With PET-OMat-S (machine-learned potential), we obtain for HfZrN2 (P-6m2) a cell volume (4 atoms) of 48.85 Å³.

Calculations on HgF (I4/mmm) with HSE06 yield a cell volume (8 atoms) of 160.0 Å³.

Calculations on YAl4N5 (C2/m) with PET-OMat-S (machine-learned potential) yield a cell volume (20 atoms) of 198.7 Å³.

Calculations on ZnSnN2 (P3m1) with PBE yield a cell volume (Z = 1) of 56.38 Å³.